crystal; symmetry; case; functional; remark; result
Cr4GaC2As; P-6m2, no. 187; -; r2SCAN; -; "resistivity × MFP, worst axis 37.6 ×10⁻¹⁶ Ω m²; degree of transport spin polarisation 80 %"
Sc4Co3Ir; Pmmm; -; r2SCAN; -; "plasma frequency ωp 3.10 eV; rms Fermi velocity ⟨v_F²⟩^(1/2) 4.81 ×10⁵ m/s; resistivity–mean free path product (ρλ) 26.7 ×10⁻¹⁶ Ω m²; lowest plasma frequency ωp 2.68 eV; max. plasma freq. 3.29 eV; product of bulk resistivity and mean free path (ρ0λ) along the optimal axis 24.5 ×10⁻¹⁶ Ω m²"
aluminate sodalite Sr4Al6WO16; I-43m, no. 217; -; r2SCAN; -; "EFG tensor eigenvalue Vzz for Sr 7.74 ×10²¹ V/m²; Sr quadrupolar asymmetry parameter ηQ 0.00; modulus of the strontium nuclear quadrupole coupling e²Qq/h 57.1 MHz; highest zero-field quadrupole resonance frequency of the Sr nuclei 9.52 MHz; EFG tensor eigenvalue Vzz for Al 1.43 ×10²¹ V/m²; Al quadrupolar asymmetry parameter ηQ 0.00"
Li3VO4; Pmn21; -; r2SCAN; -; "position of the hole polaron level relative to the valence band edge 1.79 eV; self-trapped hole (STH) binding energy 0.622 eV"
Ru11TcO47Br; P1, no. 1; gap: HSE06, wavelength: 589, thickness: 500; r²SCAN with independent particles and HSE06's gap, at 589 nm; -; "index of refraction at λ = 589 nm (if hν is below the direct bandgap) 2.47; double refraction at 589 nm (if that is longer than the direct-gap wavelength) 0.025"
SrAg2SiSe2S2; C2, no. 5; -; r²SCAN + SOC; The undoped crystal's own electrons and holes change the coefficient by 10 μV/K or more up to 10¹⁸ per cm³ at 900 K, and the second set's often at heavier doping and lower temperature too. Those values hang on the gap, and on giving electrons and holes the same relaxation time. r2SCAN usually makes a gap too narrow. HSE06 gives these bands a gap of 1.35 eV; "ratio of electrical conductivity to relaxation time along the highest-conductivity axis at 600 K without doping 0.00083 ×10¹⁸ per Ω m s; ratio of electrical conductivity to relaxation time along the highest-conductivity axis at 900 K without doping 0.024 ×10¹⁸ per Ω m s; undoped conductivity-to-relaxation-time ratio in the second most conductive principal direction at 600 K 0.00062 ×10¹⁸ per Ω m s; undoped conductivity-to-relaxation-time ratio in the second most conductive principal direction at 900 K 0.018 ×10¹⁸ per Ω m s; undoped electrical conductivity over relaxation time along the third principal axis at 600 K 0.00034 ×10¹⁸ per Ω m s; undoped electrical conductivity over relaxation time along the third principal axis at 900 K 0.0099 ×10¹⁸ per Ω m s"
Zr8Ga2C3N3; P-3m1, no. 164; -; r2SCAN; -; "plasma frequency ωp 2.75 eV; rms Fermi velocity ⟨v_F²⟩^(1/2) 4.53 ×10⁵ m/s; resistivity–mean free path product (ρλ) 30.4 ×10⁻¹⁶ Ω m²; lowest plasma frequency ωp 1.87 eV; max. plasma freq. 3.10 eV; product of bulk resistivity and mean free path (ρ0λ) along the optimal axis 24.5 ×10⁻¹⁶ Ω m²"
Y4SnTeSe2; P2/m, no. 10; -; r²SCAN+rVV10; -; "electron occupation of the 4d subshell per yttrium atom 2.1; EF-referenced center of mass of the occupied Y 4d partial DOS -3.28 eV; electron occupation of the 5s subshell per tin atom 1.3; EF-referenced center of mass of the occupied Sn 5s partial DOS -7.64 eV; electron occupation of the 5p subshell per tin atom 3.2; EF-referenced center of mass of the occupied Sn 5p partial DOS -1.94 eV"
Cr4ZrSe8; P-3m1, no. 164; (0001) biaxial strain, ε∥ = +2.25%, ε⊥ = 0; OFR2; -; net magnetization 0.9 Bohr magnetons per atom
Ti2Ni-type Hf2Rh; -; Nb atom occupying a Hf lattice site (Nb_Hf) (6-fold site), 1 out of 16; HSE06; -; electronic density of states near the Fermi level (within about 0.4 eV) 0.642 states/eV per atom
Ir(001)/ζ-Fe2N-structured V2C(110) interface; -; -; r²SCAN+rVV10; this method failed its lab check; "separation work 5.56 J/m²; effective work of adhesion min(W_sep, 2γ_metal) 5.56 J/m²; θc 56 °"
Al4ZrSiO10; Amm2, no. 38; -; WC; -; electron effective mass m* 2.93 m₀
NiCrF6; R-3, no. 148; temperature: 600 K; r²SCAN+U; -; "ω at 50% κph accumulation (100 nm grains) 79 cm⁻¹; ω at 90% κph accumulation (100 nm grains) 233 cm⁻¹"
AgPS2; R-3, no. 148; -; r2SCAN; -; "Ag RMS displacement per axis at 298 K 0.163 Å; P RMS displacement per axis at 298 K 0.120 Å; S RMS displacement per axis at 298 K 0.125 Å"
CaMg4Zn2; R-3m, no. 166; -; r2SCAN; -; "modulus of the zinc nuclear quadrupole coupling e²Qq/h 7.47 MHz; highest zero-field quadrupole resonance frequency of the Zn nuclei 2.24 MHz"
TaCo3; I4/mmm, no. 139; -; PBEsol; -; "electronic density of states near the Fermi level (within about 0.2 eV) 1.101 states/eV per atom; mean magnitude of the group velocity on the Fermi surface 2.419 10⁵ m/s; spin polarisation in the vicinity of the Fermi level -30.72 %; largest local magnetic moment (spin contribution) 0.877 Bohr magnetons"
SrIn2Se4; Cccm; -; r²SCAN+rVV10; -; "b-axis hole mass mh,b 0.51 m₀; hole effective mass along [001] 1.0 m₀; hole mass along the a-axis 1.3 m₀"
Mg3Rh7P4; C2/m, no. 12; -; r2SCAN; -; "rigidity modulus 57.3 GPa; modulus of elasticity in tension 155 GPa; negative ratio of transverse to axial strain 0.35; crystal density 7.52 g/cm3; bulk modulus 175 GPa; A^U 0.40"
TbMn2B2; I4/mmm, no. 139; -; PBEsol; not the ground state; lowest Γ-point phonon frequency excluding acoustic modes (imaginary reported as negative) 167.1 cm⁻¹
Cs2CdSnSe4; I-42m, no. 121; -; r²SCAN+rVV10; -; "⟨V_Bader⟩(Cs) 33.9 Å^3; ⟨V_Bader⟩(Cd) 22.4 Å^3; ⟨V_Bader⟩(Sn) 21.2 Å^3; ⟨V_Bader⟩(Se) 37.7 Å^3"
CaCuPtO4; Imma, no. 74; -; PBEsol+DMFT; -; "largest lasting magnetic moment of any d shell in the paramagnetic regime 0.907 Bohr magnetons; largest unscreened (instantaneous) d-shell local moment 0.964 Bohr magnetons"
Mg2GeSe4; I-42m, no. 121; -; HSE06; -; lowest Γ-point phonon frequency excluding acoustic modes (imaginary reported as negative) 64.58 cm⁻¹
chromium(III) carbodiimide; R-3c, no. 167; -; r2SCAN; -; "E_above_hull 51 meV per atom; crystal binding energy relative to isolated atoms 5.59 eV per atom; crystal density 3.05 g/cm3"
Ba3Bi2(PO4)4(100) surface; C2/c, no. 15; outermost layer half a layer of Ba, subsurface O, from the bulk band edges; r2SCAN; -; surface ionization potential 4.9 eV
MnPt7; Fm-3m; -; MACE-MPA-0 (machine-learned potential); not the ground state; lowest Γ-point phonon frequency excluding acoustic modes (imaginary reported as negative) 71.28 cm⁻¹
RuPSe; P2_1/c, no. 14; I atom occupying a Se lattice site (I_Se); r²SCAN with HSE06 band edges; -; "ε(+1/0) − Ev 0.60 eV; Ec − ε(+1/0) 0.21 eV; ε(0/-1) − Ev 0.72 eV; Ec − ε(0/-1) 0.09 eV"
ordered Hf0.5Ti0.5Te2; P2/c, no. 13; -; LDA; -; computed bandgap energy 0.0 eV
Ca2PdAu; P4/mmm; -; r2SCAN; -; "EFG tensor eigenvalue Vzz for Ca 0.12 ×10²¹ V/m²; Ca quadrupolar asymmetry parameter ηQ 0.00; modulus of the calcium nuclear quadrupole coupling e²Qq/h 0.115 MHz; highest zero-field quadrupole resonance frequency of the Ca nuclei 0.025 MHz; EFG tensor eigenvalue Vzz for Pd 0.68 ×10²¹ V/m²; Pd quadrupolar asymmetry parameter ηQ 0.00"
NaB15; I212121; -; HSE06; -; computed bandgap energy 2.1 eV
NbVWMo; F-43m, no. 216; -; r2SCAN; -; "Re εr at 633 nm wavelength -0.89; imaginary permittivity ε″ at 633 nm 27"
C4A3; I-43m, no. 217; interstitial Ca (Ca_i), optimal growth conditions for forming the defect; r²SCAN with HSE06 band edges; further charges may be stable; charge-state +2 formation energy (EF at the VB maximum) -6.59 eV
Y3Sb2Te; P-3m1, no. 164; -; PBEsol; -; "elastic tensor component C33 95.36 GPa; elastic tensor component C44 57.15 GPa; Poisson's ratio νH in the Hill approximation 0.256; longitudinal acoustic velocity (polycrystalline average) 4.336 km s⁻¹; shear sound speed (polycrystalline) 2.484 km s⁻¹; θD from elastic constants 268.9 K"